Ni3Mn3Sc5Mg (space group Imm2, No. 44); DFT (PBEsol); unit cell volume (24 atoms) 374.6 Å³
Sn6Ni2Co (space group I4/mmm, No. 139); DFT (PBEsol); unit cell volume (Z = 2) 351.6 Å³
Ti7HfBa8O24 (space group I4mm, No. 107); r2SCAN meta-GGA; unit cell volume 1051 Å³; number of atoms in the cell 80
MoZnBa2O6 (space group Fm-3m, No. 225); DFT-LDA; unit cell volume 513.2 Å³; number of formula units Z 4; volume per atom 12.83 Å³
Hg2Mg3Se5 (space group Cmc2_1, No. 36); r2SCAN+rVV10; unit cell volume 1085 Å³; number of atoms in the cell 40; volume per atom 27.13 Å³
Al6Mg2CaO12 (space group P-6, No. 174); HSE06 hybrid DFT; unit cell volume 185.0 Å³; number of formula units Z 1; volume per atom 8.810 Å³
Sb3Te7 (space group R-3m, No. 166); r2SCAN+rVV10; unit cell volume (hexagonal axes) 1936 Å³; number of formula units Z 6
CaMg3F8 (space group Pm-3m); PET-MAD-S 1.6 (machine-learned potential); unit cell volume (12 atoms) 129.7 Å³
Al2Au5SrAs (space group R3m, No. 160); r2SCAN meta-GGA; unit cell volume (hexagonal axes, Z = 21) 3884 Å³
Al2Cd3MgCa6 (space group I4mm, No. 107); r2SCAN+SOC; unit cell volume (24 atoms) 660.0 Å³; volume per atom 27.50 Å³
CdLiBN2 (space group I-4m2, No. 119); HSE06 hybrid DFT; unit cell volume 147.2 Å³; number of formula units Z 2
Ge3Si6C (space group R3m, No. 160); PET-OMAD-S (machine-learned potential); unit cell volume (hexagonal axes) 559.3 Å³; number of formula units Z 3; volume per atom 18.64 Å³
Sn5Cu2Ag (space group Cm, No. 8); r2SCAN meta-GGA; unit cell volume 352.2 Å³; number of formula units Z 2
NbCrO4 (space group Cmmm, No. 65); DFT (PBE); unit cell volume (Z = 2) 132.0 Å³; volume per atom 11.00 Å³
Ga2ScCa (space group P4/mmm, No. 123); r2SCAN meta-GGA; unit cell volume (Z = 1) 85.00 Å³
SnTi15Ca8O40 (space group Cm, No. 8); r2SCANh; unit cell volume (Z = 2) 1642 Å³